Computed values

Crystal  Space group  Method  Result
tetragonal Ta$_2$Ru  No. 123  r2SCAN+D3(BJ)  cell volume V (Z = 2) 97.56 Å³
trigonal Ba$_2$SrZn$_2$  No. 164  vdW-DF3-opt2  cell volume V 183.2 Å³; number of atoms in the cell 5; volume per atom 36.64 Å³
LiRe2O6  Immm  r²SCAN  unit cell volume 405.7 Å³; number of formula units Z 4
rhombohedral BiSbIn$_2$O$_6$  No. 146  r²SCAN  unit cell volume (hexagonal axes) 452.8 Å³; number of formula units Z 3; volume per atom 15.09 Å³
CsCl-type MgDy  -  PET-OMat-S (machine-learned potential)  cell volume (2 atoms) 54.02 Å³; volume per atom 27.01 Å³
Zn15SnS16  P3m1  r2SCANh  volume of the unit cell (32 atoms) 648.3 Å³
trigonal WTa$_2$S$_5$Te  No. 156  r2SCAN+D3(BJ)  unit cell volume 178.9 Å³; number of atoms in the cell 9; volume per atom 19.87 Å³
hexagonal PdBi  No. 194  r²SCAN  unit cell volume (4 atoms) 90.52 Å³